Computed values

formula, symmetry, method, specific heat at 300 K [J/(g K)]
Hf2ON2, "I4/mmm, #139", r2SCAN, 0.234